| Formula | Symmetry | Theory | ρ(300 K) [μΩ·cm] |
|---|---|---|---|
| TiV3B4 | Pmm2 | r2SCAN | 15.4 |
| LaNi3Rh2 | Cmmm | PBEsol | 26.2 |
| ordered W0.25Mo0.75 | Fm-3m | r2SCAN | 6.5 |